Computed values

[DFT-r2SCAN] monoclinic CoNi2 in C2/m (remark: metallic, and in good metals electrons carry most of the heat): Pugh ratio (K/G) = 2.32, longitudinal sound velocity = 6.16 km s⁻¹, transverse sound velocity = 3.22 km s⁻¹, average sound velocity = 3.60 km s⁻¹, characteristic Debye temperature Θ = 489 K, minimum lattice thermal conductivity κ_min = 1.5 W/mK
[r2SCAN shifted to the HSE06 gap] monoclinic BaGe2F6 in C2/c: n_b(589 nm) = 1.62, refractive index at 18° from [001] at a wavelength of 589 nm = 1.62, principal refractive index at 589 nm (55° from a) = 1.64
[DFT-r2SCAN] cubic CaLaAuIn in F-43m: density of states N(E) averaged over approximately E_F ± 0.2 eV = 0.574 states/eV per atom, avg. Fermi velocity v_F = 5.405 10⁵ m/s, unscreened plasma energy averaged over polarisation directions = 4.659 eV, direction-averaged resistivity scaling figure of merit (ρ_0λ) = 13.87 10⁻¹⁶ Ω m²
[DFT-r2SCAN] tetragonal MgCdZn2O4 in I-42m (remark: signs depend on the cell's orientation): piezoelectric modulus d14 = 15.6 pC/N, piezoelectric modulus d36 = 14.1 pC/N
[DFT-r2SCAN] AlGaAs2(001)–Li interface: interfacial energy = -2.17 J m⁻²
[r2SCAN+rVV10] monoclinic SnGeSe2 in P2_1/m: cell volume per atom = 25.5 Å^3/atom
[DFT-r2SCAN] tetragonal CrGeON in P4/mmm: ε_2 at 0.5 eV excluding the intraband (Drude) term = 27, ε_2 at 0.75 eV excluding the intraband (Drude) term = 13, ε_2 at 1 eV excluding the intraband (Drude) term = 8.8, ε_2 at 1.25 eV excluding the intraband (Drude) term = 8.2, ε_2 at 1.5 eV excluding the intraband (Drude) term = 3.6, ε_2 at 2 eV excluding the intraband (Drude) term = 1.5
[r2SCAN+rVV10] orthorhombic CaLa3Te4 in Cmmm: modulus of rigidity = 27.5 GPa, elastic modulus = 70.8 GPa, Poisson ratio = 0.29, calculated density = 6.04 g/cc, B = 55.5 GPa, universal anisotropy = 3.2
[DFT-r2SCAN] monoclinic V3WMo in C2/m: bare intraband plasma frequency ħω_p = 5.47 eV, smallest eigenvalue of the unscreened plasma frequency tensor = 5.20 eV, lowest bulk plasmon energy = 11.01 eV, Q_LSP (−ε′/ε″) at 633 nm = 0.04, total solar absorptance of an opaque surface = 34 %, T_vis of a 10 nm film = 16 %
[DFT-r2SCAN] cubic Pa4H15 in I-43d: unscreened plasma frequency = 0.59 eV, Fermi velocity v_F (rms) = 0.77 ×10⁵ m/s, ρ_0λ product = 128 ×10⁻¹⁶ Ω m², degree of spin polarization of the current = 100 %
[SevenNet-l3i5 (machine-learned potential)] Si5CGe4 in R3m: cell volume per atom = 19.5 Å^3/atom
[r2SCAN+U] Ce2U2O7 in Fd-3m: calculated E_g^SOC = 0.00 eV
[DFT-r2SCAN] rhombohedral GeP2Se6 in R3 (remark: signs depend on the cell's orientation): SHG tensor component d33 = -38.3 pm/V, SHG tensor component d11 = 16.1 pm/V, SHG tensor component d22 = 7.64 pm/V, SHG tensor component d31 = 4.74 pm/V
[DFT-r2SCAN] tetragonal ZrZn2Ga in P4/mmm: unscreened plasma frequency = 5.04 eV, Fermi velocity v_F (rms) = 7.43 ×10⁵ m/s, ρ_0λ product = 15.4 ×10⁻¹⁶ Ω m², plasma frequency along the direction where it is lowest = 4.62 eV, maximum plasma frequency = 5.25 eV, best-axis ρλ = 14.2 ×10⁻¹⁶ Ω m²
[DFT-HSE06] FeV2O6 in P21/c: largest sphere-integrated Fe moment magnitude = 3.93 Bohr magnetons, largest sphere-integrated V moment magnitude = 0.72 Bohr magnetons, largest sphere-integrated O moment magnitude = 0.11 Bohr magnetons
[DFT-HSE06] Y1.25Sc0.75O3 in Ia-3, random alloy: calculated E_g^SOC = 5.78 eV, calculated E_g^dir = 5.84 eV
[r2SCAN+rVV10] tetragonal HgCdSe2(101) slab in I-42d, a half layer of Se termination above Hg, Se and Cd, from the bulk band edges: surface EA = 5.76 eV
[DFT-r2SCAN] orthorhombic AgAu2 in Pnma: heat of formation = -0.06 eV atom⁻¹
[HISS+SOC] trigonal KCdSbCl6 in P312, (0001) plane strained biaxially by -1%: calculated E_g^dir = 4.393 eV, strain energy = 0.700 meV/atom, mean biaxial stress (tension positive) = -0.354 GPa
[vdW-DF-cx] trigonal Hf3S5Te in P3m1 (remark: doubtful: it includes the strain energy of another functional's geometry): heat of formation = -1.62 eV atom⁻¹
[LDA (VWN)] tetragonal Gd2BiO2 in I4/mmm: total magnetic moment per atom = 2.79 Bohr magnetons per atom
[DFT (LDA)] monoclinic SbI3 in C2/m: calculated E_g^dir = 1.845 eV [experiment: SbI3 (R-3): band gap = 2.3 eV]
[WC] orthorhombic ZrZnInAl in Pmmm, Pb replacing In, 1 of 8 replaced (remark: doubtful: it includes the strain energy of another functional's geometry): substitutional energy = 0.97 eV
[DFT-r2SCAN] orthorhombic TiCrGe in Pnma: total magnetic moment per atom = 0.00 Bohr magnetons per atom
[r2SCAN+rVV10] CsBiCdCl6 in P312: absolute value of eQV_zz/h at the chlorine nucleus = 16.0 MHz, highest Cl NQR frequency = 8.62 MHz
[DFT-r2SCAN] LaAgTe2 in P21/c: total magnetic moment per atom = 0.00 Bohr magnetons per atom
[r2SCAN+rVV10] cubic Fr2Pb2O3 in I2_13: mean net atomic charge of Fr from Bader analysis = 0.81 e, mean net atomic charge of Pb from Bader analysis = 1.13 e, mean net atomic charge of O from Bader analysis = -1.29 e
[r2SCAN+rVV10] monoclinic ZrPt2Se6 in C2/m: lattice constant a = 13.92 Å, b-axis lattice constant = 3.744 Å, lattice constant c = 8.239 Å, calculated density = 7.666 g/cc, mean distance to the closest neighbouring atom = 2.541 Å, conventional unit cell angle β = 105.5 °
[TASK] rhombohedral Mg2Cd3S4Se in R3m: electron effective mass m* = 0.26 m_0
[DFT-r2SCAN] trigonal Nd2O2Se in P-3m1: highest polar longitudinal optical phonon frequency = 534 cm^-1
[DFT-HSE06] CaSc2O4 in Cmcm: calculated E_g^dir = 4.69 eV
[r2SCAN+rVV10] orthorhombic BaLaMnSe3 in Cmcm: partial DOS of Ba 5d states at E_F per eV and Ba atom = 0.35, partial DOS of La 5d states at E_F per eV and La atom = 0.79, partial DOS of La 4f states at E_F per eV and La atom = 0.11, partial DOS of Mn 3d states at E_F per eV and Mn atom = 0.90, partial DOS of Se 4p states at E_F per eV and Se atom = 0.044